Task: estimate the r2SCAN+rVV10 result for Ru(0001) on CaZrO3(001) (orthorhombic perovskite structure).
Answer: interface distance d_int 1.75 angstrom

Task: estimate the r2SCAN+rVV10 result for a Re(0001)/Nb₂O₅(110) (B-type pentoxide type) stack.
Answer: interface distance d_int 1.25 angstrom

Q: What does r2SCAN+rVV10 give for a W(110)/VC(110) (rock salt type) stack?
A: The interface distance d_int is 1.52 angstrom.

Task: estimate the r2SCAN+rVV10 result for a Ru(0001)/MgF₂(110) (rutile type) stack.
Answer: interface distance d_int 2.16 angstrom

Task: estimate the r2SCAN+rVV10 result for Pd(111) on Sr-ended SrZrO3(101) (orthorhombic perovskite structure).
Answer: interface distance d_int 2.38 angstrom

Q: What does r2SCAN+rVV10 give for an Ir(001)/SnO2-terminated BaSnO₃(001) (cubic perovskite type) stack?
A: The interface distance d_int is 2.08 angstrom.

Task: estimate the r2SCAN+rVV10 result for a Ni(111)/B-terminated W₂B(001) (CuAl2 type) stack.
Answer: interface distance d_int 1.43 angstrom

Q: What does r2SCAN+rVV10 give for a Rh(111)/LaGaO₃(010) (orthorhombic perovskite type) stack?
A: The interface distance d_int is 1.84 angstrom.

Task: estimate the r2SCAN+rVV10 result for Os(0001) on ZrC(110) (rock salt structure).
Answer: interface distance d_int 1.52 angstrom

Task: estimate the r2SCAN+rVV10 result for a Cr(110)/BaO(110) (rock salt type) stack.
Answer: interface distance d_int 1.30 angstrom

Task: estimate the r2SCAN+rVV10 result for a Ti(0001)/NaCl(110) (rock salt type) stack.
Answer: interface distance d_int 2.01 angstrom

Q: What does r2SCAN+rVV10 give for a Ru(0001)/ZrO₂(210) (polar orthorhombic hafnia structure) stack?
A: The interface distance d_int is 1.80 angstrom.

Task: estimate the r2SCAN+rVV10 result for the TaN(100)/monolayer TiS₃ junction (remark: the sheet didn't stay whole).
Answer: vertical distance between the monolayer and the surface 2.477 angstrom, work function Φ of the contact 3.147 eV and E_vac(with sheet) − E_vac(without sheet) 1.699 eV

Q: What does r2SCAN+rVV10 give for an Ag(111)/TiO₂(101) (rutile structure) stack?
A: The interface distance d_int is 2.17 angstrom.

Task: estimate the r2SCAN+rVV10 result for a Be(0001)/Zr-terminated Zr₂SnC(0001) (211 MAX type) stack.
Answer: interface distance d_int 2.40 angstrom

Task: estimate the r2SCAN+rVV10 result for a Ni(001)/ZnAl₂O₄(001) (spinel type) stack.
Answer: interface distance d_int 2.12 angstrom